DFT results

## orthorhombic GaZnTiAl in No. 47
AM05 results
unit-cell volume (Z = 1): 58.68 Å³

## orthorhombic La2SbTe in No. 74
DFT (r2SCAN) results
volume of the conventional unit cell (Z = 8): 1111 Å³

## Ga5Sb3Se3 in Pmm2
DFT (LDA) results
cell volume V: 295.3 Å³
number of formula units Z: 1
volume per atom: 26.85 Å³

## MgAgAs-type NiLuSb
DFT (PBE) results
unit cell volume: 247.9 Å³
number of formula units Z: 4

## cubic Pt3Pd in No. 221
DFT (PBE) results
unit cell volume (4 atoms): 61.97 Å³

## klockmannite CuSe in No. 194
AM05 results
cell volume: 234.2 Å³
number of atoms in the cell: 12

## cubic NiNbSi in No. 216
DFT (r2SCAN) results
cell volume V (Z = 4): 179.5 Å³

## tetragonal AlMn3Ta2 in No. 123
DFT (r2SCAN) results
unit cell volume: 88.32 Å³
number of formula units Z: 1
volume per atom: 14.72 Å³